DFT results

LaCoRuP2 in I-4m2 / r²SCAN / L*: 75 / a* coordinate in CIELAB color space: -2 / b*: 3 / metric chroma C*_ab: 4
LiHgAs in Fddd / r²SCAN shifted to the HSE06 gap / computed absorption onset relative to the band gap: 1.11 eV / absorption threshold for vertical transitions at α = 10 μm⁻¹: 2.39 eV / α_dir(589 nm): 2.8 per μm / ideal PCE at 0.5 μm absorber thickness (direct transitions only): 7.9 %
triclinic C10H17NO5S in P-1 / HSE / computed minimum direct band gap: 6.29 eV / computed E_gap with SO coupling: 6.27 eV
Hf0.36Al0.34Ta0.3O1.98 glass / r²SCAN with HSE06's shift (remark: a learned potential made the glass) / computed band gap energy by the Tauc method: 4.79 eV / n(633 nm): 2.009